Simulation summary

With r2SCAN+rVV10, we obtain for Sr2RuGa in R3m ((0001) biaxial strain, ε = -0.75%) a volume of 32.1 Å³ per atom.

Calculations on YMo2SiC in Cmcm with r2SCAN meta-GGA yield a volume of 16.1 Å³ per atom.

With r2SCAN+D3(BJ)-ATM, we obtain for niobium oxide diiodide in C2 a volume of 27.5 Å³ per atom.

Calculations on Sr3Fe2O8 in C2/m with r2SCAN meta-GGA yield a volume of 13.7 Å³ per atom.

Calculations on Ti3Se in Cmcm with optPBE-vdW yield a volume of 16.6 Å³ per atom.

With MACE-MPA-0 (machine-learned potential), we obtain for Fe2Co3PtNi2 in Pmm2 a volume of 12.0 Å³ per atom.

Calculations on Ti8Al4CN3 in P-3m1 (-1% uniaxial strain along [1-100]) with PET-MAD-S 1.6 (machine-learned potential) yield a volume of 13.3 Å³ per atom.

Calculations on Sc4C2S in R-3m with r2SCAN meta-GGA yield a volume of 16.5 Å³ per atom.